DFT results

compound  symmetry  method  result
GaAlN2  I-42d  PET-OMAD-S (machine-learned potential)  unit cell volume 174.8 Å³; number of formula units Z 4
scheelite-type lutetium vanadate  I41/a  DFT-r2SCAN  unit cell volume (Z = 4) 271.5 Å³
Zr6VIr5  Cmmm  DFT-r2SCAN  unit cell volume 425.8 Å³; number of formula units Z 2
BaCuSi2  Cmcm  DFT-HSE06  conventional cell volume (Z = 4) 341.4 Å³
Hf4GaPbAs6  I-42m  DFT-PBEsol  cell volume V (24 atoms) 460.4 Å³
hexagonal delafossite YCuO2  -  DFT-HSE06  unit cell volume (8 atoms) 122.6 Å³
HfGeO4  P-421m  SevenNet-0 (machine-learned potential)  unit cell volume 134.8 Å³; number of formula units Z 2
Nb6GaBi  Pm-3  DFT-PBEsol  volume of the conventional unit cell (8 atoms) 142.2 Å³
BN  F-43m  r2SCAN+D3(BJ)  volume of the unit cell 46.69 Å³; number of formula units Z 4; volume per atom 5.836 Å³
SnGe  I-4m2  PET-OMat-S (machine-learned potential)  cell volume V 95.06 Å³; number of formula units Z 2
KBiO2  R-3m  MACE-MPA-0 (machine-learned potential)  volume of the unit cell (hexagonal axes, 12 atoms) 218.6 Å³
CoScTe  F-43m  DFT-r2SCAN  unit-cell volume 218.0 Å³; number of formula units Z 4
TaV2 Laves phase  Fd-3m  DFT-PBEsol  cell volume V 350.7 Å³; number of atoms in the cell 24
BaAuGa  P-6m2  DFT-r2SCAN  cell volume (3 atoms) 84.90 Å³; volume per atom 28.30 Å³
perovskite LuGaO3  Pnma  DFT-r2SCAN  unit cell volume 215.0 Å³; number of formula units Z 4
V4WRu  Cmmm  HSEsol  unit-cell volume (Z = 2) 157.2 Å³; volume per atom 13.10 Å³
GaAlPAs  Pmm2  GFN1-xTB (tight binding)  unit cell volume 88.82 Å³; number of formula units Z 1
Cu3ScO3  I4132  DFT-r2SCAN  unit cell volume (56 atoms) 814.8 Å³
LiMn2NS  P4/mmm  DFT-r2SCAN  cell volume (Z = 1) 65.75 Å³; volume per atom 13.15 Å³
Al4B3As7  R3m  DFT-PBEsol  volume of the unit cell (hexagonal axes) 792.9 Å³; number of atoms in the cell 42
CaThI4Br2  C2  r2SCAN+D4  unit cell volume (16 atoms) 679.2 Å³; volume per atom 42.45 Å³
Sr2BiNbO6  P4/mmm  DFT-PBEsol  volume of the unit cell 154.2 Å³; number of formula units Z 1
KSnBiAs2  P3m1  r2SCAN+rVV10  unit-cell volume (5 atoms) 149.7 Å³
c-boron monoarsenide  -  r2SCAN-L  cell volume (8 atoms) 110.6 Å³
TiIr2  Pnma  DFT-PBEsol  unit cell volume (Z = 4) 171.9 Å³; volume per atom 14.32 Å³
K2CaSn2S4  C2/m  DFT-PBEsol  cell volume (Z = 2) 539.6 Å³
TiSi3O8  Immm  DFT-r2SCAN  cell volume 203.2 Å³; number of formula units Z 2
Zr6FeSn2  P-62m  DFT-PBEsol  cell volume V (Z = 1) 185.8 Å³; volume per atom 20.64 Å³
CuInSn  P4/nmm  r2SCAN+D3(BJ)-ATM  unit cell volume (6 atoms) 126.7 Å³
In2Ga2SbBi3  Pm  DFT-PBEsol  unit cell volume 216.4 Å³; number of formula units Z 1
Rb2CuBi  Cmcm  DFT-r2SCAN  unit cell volume 609.8 Å³; number of atoms in the cell 16; volume per atom 38.11 Å³
LaFe2Co2  I4/mmm  DFT-PBE  conventional cell volume (Z = 2) 161.1 Å³